First-principles data

Q: What does DFT-HSE06 give for BiSrKCl6 (P-31c)?
A: The calculated E_gap is 5.27 eV.

Q: What does DFT-HSE06 give for NbTiYO6 (P2_1/c)?
A: The calculated E_gap is 4.95 eV.

Task: estimate the DFT-HSE06 result for AlN (Fm-3m).
Answer: calculated E_gap 6.04 eV
In experiments on AlN (2H, P63mc), the band gap is 6.2 eV (direct).

Q: What does DFT-HSE06 give for Nb3InLiCl9 (P-1)?
A: The calculated E_gap is 1.39 eV.

Q: What does DFT-HSE06 give for Ca2TeSe (P4/mmm)?
A: The calculated E_gap is 2.53 eV.

Q: What does DFT-HSE06 give for Sc3YP4 (Cmmm)?
A: The calculated E_gap is 0.00 eV.

Task: estimate the DFT-HSE06 result for ZnAg2GeTe2Se2 (P1).
Answer: calculated E_gap 1.08 eV

Q: What does DFT-r2SCAN give for SiO2 (Ama2)?
A: The calculated E_gap is 6.41 eV.
When SiO2 (amorphous, fused silica) is measured, the band gap is 9.0 eV (298 K).

Q: What does DFT-HSE06 give for MoBO4 (I-4)?
A: The calculated E_gap is 2.11 eV.

Task: estimate the DFT-r2SCAN result for ZrInRbF6 (P-31c).
Answer: calculated E_gap 2.63 eV

Q: What does optPBE-vdW give for GaAlRh2Ir2Ca4 (C2)?
A: The calculated E_gap is 0.00 eV.

Q: What does DFT-HSE06 give for Y7O6F9 (C2)?
A: The calculated E_gap is 6.60 eV.

Q: What does DFT-r2SCAN give for MgPb2ZnTe4 (R3m) (on the lattice of MgCd2ZnTe4) (remark: doubtful: a control may not isolate what it is meant to, or may not be quite as described)?
A: The calculated E_gap is 0.00 eV.

Q: What does DFT-r2SCAN give for Ga3Ni2Ca4 (C2/m)?
A: The calculated E_gap is 0.00 eV.

Task: estimate the HSE03 result for ThCs2I6 (Fm-3m).
Answer: calculated E_gap 3.80 eV

Task: estimate the HSE06+D3(BJ) result for GdHBr2 (P63/mmc).
Answer: calculated E_gap 4.16 eV